With hybrid DFT (HSE06), we obtain for Sn on Bi's site in CaBi2HfO6 in R3 (site 3a at 0 0 0.71) a (+/−) defect level above the top of the valence band of 2.26 eV and a (+/−) defect level below the bottom of the conduction band of 2.03 eV.

With r²SCAN with HSE06 band edges, we obtain for an As vacancy in α-AsBiO4 a (−/5−) defect level above the top of the valence band of 2.34 eV and a (−/5−) defect level below the bottom of the conduction band of 2.48 eV.